Formula, Space group, Theory, Result
Ta4Pt, P-1, r2SCAN, conventional cell volume (Z = 1) 86.86 Å³; volume per atom 17.37 Å³
gamma-Si3N4, Fd-3m, PET-OMat-S (machine-learned potential), conventional cell volume 472.2 Å³; number of atoms in the cell 56
Ti3Pt2PdGa2Al, Amm2, PBEsol, conventional cell volume (18 atoms) 274.6 Å³
MgZn5S4Te2, Cm, r2SCAN, conventional cell volume 550.6 Å³; number of formula units Z 2
HfZrTa2Ge2, I4mm, PBEsol, conventional cell volume 216.4 Å³; number of formula units Z 2
MgAgZn2, I4/mmm, optB86b-vdW, conventional cell volume 129.6 Å³; number of formula units Z 2
AgAl3O5, P21/m, r2SCAN, conventional cell volume 716.4 Å³; number of atoms in the cell 72; volume per atom 9.950 Å³
Mg2SnGeO6, R3, rigid-ion Morse (force field), conventional cell volume (hexagonal axes) 311.8 Å³; number of formula units Z 3